DFT results

compound & space group & theory & result \\
\hline
AcGaS3 & C2/m & r2SCAN + spin-orbit coupling & valence-band spin splitting Δ_v 0.00 meV; VB spin-splitting coefficient α 0.00 eV Å; energy separation of the spin-split conduction bands 0.00 meV; conduction-band spin-splitting coefficient α 0.00 eV Å \\
Ba3As2O6 & P-1 & r2SCAN + spin-orbit coupling & valence-band spin splitting Δ_v 0.00 meV; VB spin-splitting coefficient α 0.00 eV Å; energy separation of the spin-split conduction bands 0.00 meV; conduction-band spin-splitting coefficient α 0.00 eV Å \\
Li2Cd2TeO6 & C2/m & r2SCAN + spin-orbit coupling & valence-band spin splitting Δ_v 0.00 meV; VB spin-splitting coefficient α 0.00 eV Å; energy separation of the spin-split conduction bands 0.00 meV; conduction-band spin-splitting coefficient α 0.00 eV Å \\
Na2UO2Se2 & #12 & r2SCAN + spin-orbit coupling & valence-band spin splitting Δ_v 0.00 meV; VB spin-splitting coefficient α 0.00 eV Å; energy separation of the spin-split conduction bands 0.00 meV; conduction-band spin-splitting coefficient α 0.00 eV Å \\
SrAsS3 & P1 & r2SCAN + spin-orbit coupling & valence-band spin splitting Δ_v 5 meV; energy separation of the spin-split conduction bands 12 meV \\
CsCO2N5 & C2/c & r2SCAN + spin-orbit coupling & valence-band spin splitting Δ_v 0.00 meV; VB spin-splitting coefficient α 0.00 eV Å; energy separation of the spin-split conduction bands 0.00 meV; conduction-band spin-splitting coefficient α 0.00 eV Å \\
bismuth pentafluoride & #15 & r2SCAN + spin-orbit coupling & valence-band spin splitting Δ_v 0.00 meV; VB spin-splitting coefficient α 0.00 eV Å; energy separation of the spin-split conduction bands 0.00 meV; conduction-band spin-splitting coefficient α 0.00 eV Å \\
spinel hafnium(IV) nitride & - & r2SCAN + spin-orbit coupling & valence-band spin splitting Δ_v 0.00 meV; VB spin-splitting coefficient α 0.00 eV Å; energy separation of the spin-split conduction bands 0.00 meV; conduction-band spin-splitting coefficient α 0.00 eV Å \\
Y2SiCl2 & #166 & r2SCAN + spin-orbit coupling & valence-band spin splitting Δ_v 0.00 meV; VB spin-splitting coefficient α 0.00 eV Å; energy separation of the spin-split conduction bands 0.00 meV; conduction-band spin-splitting coefficient α 0.00 eV Å \\
CsBaB3O6 & #150 & r2SCAN + spin-orbit coupling & valence-band spin splitting Δ_v 0.00 meV; energy separation of the spin-split conduction bands 0.00 meV \\
RbLi2NbS4 (rubidium lithium niobium sulfide) & #121 & r2SCAN + spin-orbit coupling & valence-band spin splitting Δ_v 12 meV; energy separation of the spin-split conduction bands 0.00 meV \\
Cs3NaCr2O8 (cesium sodium chromium oxide) & #164 & r2SCAN + spin-orbit coupling & valence-band spin splitting Δ_v 0.00 meV; VB spin-splitting coefficient α 0.00 eV Å; energy separation of the spin-split conduction bands 0.00 meV; conduction-band spin-splitting coefficient α 0.00 eV Å \\
CsSb2Br7 & #2 & r2SCAN + spin-orbit coupling & valence-band spin splitting Δ_v 0.00 meV; VB spin-splitting coefficient α 0.00 eV Å; energy separation of the spin-split conduction bands 0.00 meV; conduction-band spin-splitting coefficient α 0.00 eV Å \\
Rb2TiF6 & P63mc & r2SCAN + spin-orbit coupling & valence-band spin splitting Δ_v 4 meV; energy separation of the spin-split conduction bands 0.00 meV \\
calcium sulfosilicate & #62 & r2SCAN + spin-orbit coupling & valence-band spin splitting Δ_v 0.00 meV; VB spin-splitting coefficient α 0.00 eV Å; energy separation of the spin-split conduction bands 0.00 meV; conduction-band spin-splitting coefficient α 0.00 eV Å \\
β-tellurium dioxide & - & r2SCAN + spin-orbit coupling & valence-band spin splitting Δ_v 0.00 meV; VB spin-splitting coefficient α 0.00 eV Å; energy separation of the spin-split conduction bands 0.00 meV; conduction-band spin-splitting coefficient α 0.00 eV Å \\
Sr2CuO2F & #166 & r2SCAN + spin-orbit coupling & valence-band spin splitting Δ_v 0.00 meV; VB spin-splitting coefficient α 0.00 eV Å; energy separation of the spin-split conduction bands 0.00 meV; conduction-band spin-splitting coefficient α 0.00 eV Å \\
C36H24N6O8S4Zn2 & P-1 & r2SCAN + spin-orbit coupling & valence-band spin splitting Δ_v 0.00 meV; VB spin-splitting coefficient α 0.00 eV Å; energy separation of the spin-split conduction bands 0.00 meV; conduction-band spin-splitting coefficient α 0.00 eV Å \\
olivine-type beryllium aluminate & - & r2SCAN + spin-orbit coupling & valence-band spin splitting Δ_v 0.00 meV; VB spin-splitting coefficient α 0.00 eV Å; energy separation of the spin-split conduction bands 0.00 meV; conduction-band spin-splitting coefficient α 0.00 eV Å \\
RbNaY2Cl8 & P2/m & r2SCAN + spin-orbit coupling & valence-band spin splitting Δ_v 0.00 meV; VB spin-splitting coefficient α 0.00 eV Å; energy separation of the spin-split conduction bands 0.00 meV; conduction-band spin-splitting coefficient α 0.00 eV Å \\
HgCd2Te3 & Cc & r2SCAN + spin-orbit coupling & valence-band spin splitting Δ_v 0.00 meV; energy separation of the spin-split conduction bands 0.00 meV; conduction-band spin-splitting coefficient α 0.08 eV Å \\
Ba3Ga2(HPO3)6 & #148 & r2SCAN + spin-orbit coupling & valence-band spin splitting Δ_v 0.00 meV; VB spin-splitting coefficient α 0.00 eV Å; energy separation of the spin-split conduction bands 0.00 meV; conduction-band spin-splitting coefficient α 0.00 eV Å \\
KAu2F7 (potassium gold fluoride) & #15 & r2SCAN + spin-orbit coupling & valence-band spin splitting Δ_v 0.00 meV; VB spin-splitting coefficient α 0.00 eV Å; energy separation of the spin-split conduction bands 0.00 meV; conduction-band spin-splitting coefficient α 0.00 eV Å \\
C2H2CdClN3 & #15 & r2SCAN + spin-orbit coupling & valence-band spin splitting Δ_v 0.00 meV; VB spin-splitting coefficient α 0.00 eV Å; energy separation of the spin-split conduction bands 0.00 meV; conduction-band spin-splitting coefficient α 0.00 eV Å \\
Sr4NF5 & Immm & r2SCAN + spin-orbit coupling & valence-band spin splitting Δ_v 0.00 meV; VB spin-splitting coefficient α 0.00 eV Å; energy separation of the spin-split conduction bands 0.00 meV; conduction-band spin-splitting coefficient α 0.00 eV Å \\
Mo3Te2Se7Br10 & P-1 & r2SCAN + spin-orbit coupling & valence-band spin splitting Δ_v 0.00 meV; VB spin-splitting coefficient α 0.00 eV Å; energy separation of the spin-split conduction bands 0.00 meV; conduction-band spin-splitting coefficient α 0.00 eV Å \\
C14H18ClNO3 & #2 & r2SCAN + spin-orbit coupling & valence-band spin splitting Δ_v 0.00 meV; VB spin-splitting coefficient α 0.00 eV Å; energy separation of the spin-split conduction bands 0.00 meV; conduction-band spin-splitting coefficient α 0.00 eV Å \\
C10H8CdClN3S & #2 & r2SCAN + spin-orbit coupling & valence-band spin splitting Δ_v 0.00 meV; VB spin-splitting coefficient α 0.00 eV Å; energy separation of the spin-split conduction bands 0.00 meV; conduction-band spin-splitting coefficient α 0.00 eV Å \\
C8H24AlGe2P & #2 & r2SCAN + spin-orbit coupling & valence-band spin splitting Δ_v 0.00 meV; VB spin-splitting coefficient α 0.00 eV Å; energy separation of the spin-split conduction bands 0.00 meV; conduction-band spin-splitting coefficient α 0.00 eV Å \\
Ti3Ni4Sb4 (titanium nickel antimonide) & #121 & r2SCAN + spin-orbit coupling & valence-band spin splitting Δ_v 0.00 meV; VB spin-splitting coefficient α 0.13 eV Å; energy separation of the spin-split conduction bands 0.00 meV \\
C17H13NO5 & P-1 & r2SCAN + spin-orbit coupling & valence-band spin splitting Δ_v 0.00 meV; VB spin-splitting coefficient α 0.00 eV Å; energy separation of the spin-split conduction bands 0.00 meV; conduction-band spin-splitting coefficient α 0.00 eV Å \\
C6H12N10O3 & #2 & r2SCAN + spin-orbit coupling & valence-band spin splitting Δ_v 0.00 meV; VB spin-splitting coefficient α 0.00 eV Å; energy separation of the spin-split conduction bands 0.00 meV; conduction-band spin-splitting coefficient α 0.00 eV Å \\